DFT results

Q: What does r2SCAN meta-GGA give for SnHf$_3$Zn$_4$O$_{12}$ in P-1?
A: The volume of the conventional unit cell is 224.3 Å³, the number of atoms in the cell is 20 and the volume per atom is 11.21 Å³.